First-principles data

[HSE] Sc3Hf2ZrIr6 (Cmmm): mean atomic volume = 17.1 A^3/atom